{"formula": "orthorhombic Cu3RaO4", "sg": "Cmmm, no. 65", "xc": "r2SCAN", "computed smallest direct band-gap energy E_g,dir [eV]": 0.82, "computed band-gap energy (incl. SOC) [eV]": 0.63}